r2SCAN gives LuBO3 (space group P6322) a conventional cell volume (10 atoms) of 113.7 Å³.

SevenNet-0 (machine-learned potential) predicts that rutile VO<sub>2</sub> (remark: doubtful: it relaxed to a cell whose proportions differ from the given one's by over 8%) has a conventional cell volume (6 atoms) of 61.88 Å³.

PBE predicts that PdAuGa<sub>2</sub> (space group P2<sub>1</sub>) has a conventional cell volume of 131.1 Å³, a number of formula units Z of 2 and a volume per atom of 16.39 Å³.

PBE gives CaBaZr2O6 (space group P4/mmm) a conventional cell volume (10 atoms) of 146.7 Å³.

rev-vdW-DF2 predicts that Cr<sub>2</sub>Rh (space group Fd-3m) has a conventional cell volume of 290.2 Å³ and a number of formula units Z of 8.

PET-OMat-S (machine-learned potential) predicts that IrNi (space group P-3m1) has a conventional cell volume of 51.94 Å³, a number of atoms in the cell of 4 and a volume per atom of 12.99 Å³.

PET-OMat-S (machine-learned potential) gives InAlPSb (space group R3m) a conventional cell volume (hexagonal axes) of 669.9 Å³ and a number of atoms in the cell of 24.

PET-OMat-S+D3(BJ) (machine-learned potential) gives Li2PdBr6 (space group R-3) a conventional cell volume (hexagonal axes, 27 atoms) of 653.4 Å³.

HSE06 predicts that Th<sub>2</sub>AsON (space group P3m1) has a conventional cell volume of 98.60 Å³ and a number of formula units Z of 1.

r²SCAN+rVV10 gives C<sub>6</sub>H<sub>11</sub>BrO<sub>2</sub> (space group P2<sub>1</sub>/c) a conventional cell volume (80 atoms) of 728.8 Å³.

GFN1-xTB (tight binding) predicts that In<sub>3</sub>As<sub>2</sub>P (space group Cmc2<sub>1</sub>) has a conventional cell volume of 660.5 Å³, a number of atoms in the cell of 24 and a volume per atom of 27.52 Å³.

r²SCAN+rVV10 predicts that Pb<sub>2</sub>SbF (space group R-3m) has a conventional cell volume (hexagonal axes, 12 atoms) of 304.8 Å³.

PBEsol predicts that RuCu<sub>2</sub>Al<sub>3</sub> (space group P-3m1) has a conventional cell volume (Z = 1) of 77.85 Å³.

r2SCAN gives NdMg<sub>2</sub>RuO<sub>6</sub> (space group Pc) a conventional cell volume of 224.0 Å³ and a number of formula units Z of 2.

r²SCAN+D3(BJ) predicts that CuTaO<sub>3</sub> (space group C2/m) has a conventional cell volume of 534.5 Å³, a number of atoms in the cell of 40 and a volume per atom of 13.36 Å³.

RPBE predicts that monoclinic NaOH (space group P2<sub>1</sub>/m) (remark: doubtful: it relaxed to a cell whose proportions differ from the given one's by over 8%) has a conventional cell volume of 74.93 Å³ and a number of atoms in the cell of 6.

r²SCAN+U predicts that Zn<sub>3</sub>Mn<sub>9</sub>O<sub>16</sub> (space group P-4m2) has a conventional cell volume (Z = 1) of 306.6 Å³ and a volume per atom of 10.95 Å³.

r²SCAN+rVV10 predicts that La<sub>2</sub>Th<sub>3</sub>Sn<sub>3</sub>C (space group P6<sub>3</sub>/mcm) has a conventional cell volume of 506.7 Å³ and a number of atoms in the cell of 18.

r2SCAN gives CsAu(IO<sub>3</sub>)<sub>4</sub> (space group C2) a conventional cell volume (Z = 2) of 633.6 Å³ and a volume per atom of 17.60 Å³.

OFR2 gives kesterite-type Cu<sub>2</sub>ZnSnS<sub>4</sub> a conventional cell volume of 312.8 Å³ and a number of atoms in the cell of 16.

r²SCAN+U predicts that Tl<sub>2</sub>MnF<sub>6</sub> (space group P-3m1) has a conventional cell volume of 140.5 Å³, a number of atoms in the cell of 9 and a volume per atom of 15.61 Å³.

r²SCAN+D4 gives Si2Br5 (space group P-1) a conventional cell volume of 484.0 Å³, a number of formula units Z of 2 and a volume per atom of 34.57 Å³.

PET-MAD-S 1.6 (machine-learned potential) predicts that Cs<sub>2</sub>TiClBr<sub>5</sub> (space group I4mm) has a conventional cell volume of 614.8 Å³, a number of atoms in the cell of 18 and a volume per atom of 34.16 Å³.

PET-MAD-S 1.6 (machine-learned potential) gives MgCdS2 (space group Amm2) a conventional cell volume (16 atoms) of 401.3 Å³.